Calculated properties

compound & symmetry & functional & result \\
\hline
ZrTmKSe4 & P21/c, #14 & r²SCAN+rVV10 & conventional cell volume (Z = 8) 1474 Å³; volume per atom 26.33 Å³ \\
L12 Ni3Ge & Pm-3m, #221 & DFT-LDA & conventional cell volume (Z = 1) 42.36 Å³ \\